At the HSE06 with r²SCAN's spin-orbit shift level, the LaOCl/BiClTe vdW heterojunction shows a computed E<sub>g</sub>(LaOCl) of 5.90 eV.